Computed values

crystal; space group; theory; remark; maximum zone-center phonon frequency (no LO-TO splitting) [cm⁻¹]
orthorhombic MnSrN3; Cmcm; r²SCAN; "has imaginary modes; without LO-TO splitting"; 1372
rhombohedral GaZn2SbO6; R3; r²SCAN; without LO-TO splitting; 717